[r2SCAN] Zn2GeSiN4 (I-4): compression modulus = 202 GPa
[r2SCAN] Ga4AlP4As (Imm2), -0.8% biaxial strain parallel to (010) (remark: without LO-TO splitting): ω_max(Γ) = 461 1/cm
[HSE06] Sn3Ge5S8 (Cm), Cm configuration, 12% heteroatomic pairs: theoretical bandgap energy = 0.00 eV
[r2SCAN with HSE06 band edges] BaMgAsF (P4/nmm), F vacancy, in the growth regime where the defect forms most readily (remark: further charges may be stable): charge-state +1 formation energy (EF at the VB maximum) = -1.27 eV
[HSE06+SOC] interface of Zn0.4375Cd0.5625Se with Zn0.375Cd0.4375Mg0.1875S0.625Se0.375 on InP(001): conduction band offset Ec(Zn0.375Cd0.4375Mg0.1875S0.625Se0.375) − Ec(Zn0.4375Cd0.5625Se) = 0.256 eV, valence band offset Ev(Zn0.4375Cd0.5625Se) − Ev(Zn0.375Cd0.4375Mg0.1875S0.625Se0.375) = 0.376 eV, theoretical bandgap of Zn0.4375Cd0.5625Se = 1.68 eV, theoretical bandgap of Zn0.375Cd0.4375Mg0.1875S0.625Se0.375 = 2.32 eV
[rVV10] SbS (P-3m1) (remark: without LO-TO splitting): ω_max(Γ) = 256 1/cm
[r2SCAN+rVV10] SnO2(110) (rutile type) covered by Ir(111) (remark: this method failed a lab check: a work of adhesion's change between two substrates): ideal work of separation (W_sep) = 1.77 J/m2, work of adhesion Wad (at most 2γ_metal) = 1.77 J/m2, θc = 113 degrees
[r2SCAN+rVV10] Y5SiTe5 (C2/m): average atomic basin volume of yttrium from Bader analysis = 16.6 Å^3, average atomic basin volume of silicon from Bader analysis = 37.3 Å^3, average atomic basin volume of tellurium from Bader analysis = 43.3 Å^3
[HSE06+SOC] InAlN2 (Pmc21), electrons: maximum power factor divided by relaxation time at 300 K = 1.9 ×10¹⁰ W/(m K² s), maximum power factor divided by relaxation time at 600 K = 5.2 ×10¹⁰ W/(m K² s), maximum power factor divided by relaxation time at 900 K = 9.4 ×10¹⁰ W/(m K² s)
[HSE06] MgCdSn2As4 (I-4), Al-on-Sn substitution, site multiplicity 2, Wyckoff letter b, coordinates 0, 0, 0.5: (-1/0) defect level above the top of the valence band = 0.02 eV, (-1/0) defect level below the bottom of the conduction band = 0.82 eV
[r2SCAN] LiYS2 (R-3m): square root of the per-axis mean-square displacement (MSD) of Li at 298 K = 0.196 Å, square root of the per-axis mean-square displacement (MSD) of Y at 298 K = 0.088 Å, square root of the per-axis mean-square displacement (MSD) of S at 298 K = 0.091 Å
[r2SCAN] ThIr (Cmcm): net spin moment = 0.00 μB/atom
[GAM] Sc3VRu4 (P4/mmm), (110) surface, 10.9 Å film (remark: doubtful: it includes the strain energy of another functional's geometry): γ_surf = 2.13 J/m2
[r2SCAN] SiTeS (C2/m): high-frequency dielectric constant ε∞ (r2SCAN) = 4.81
[r2SCAN] Nb2Mo (I4/mmm), (112)-oriented surface: γ_surf = 2.71 J/m2
[HSE06] CdSiP2 (I-42d), Co-on-Cd substitution: no-phonon line energy for hole trapping by the defect in charge state -1 = 1.55 eV, Franck-Condon shift dFC for capture of a hole by a center of charge -1 = 0.20 eV, ⟨ħω⟩ (h⁺ capture, initial q = -1) = 31 meV, lower bound on the Huang–Rhys factor S for hole capture in charge state -1 = 6.6, classical activation energy for non-radiative capture of a hole by the defect with charge -1 = 2.24 eV, emission peak energy for radiative hole capture in charge state -1 = 1.35 eV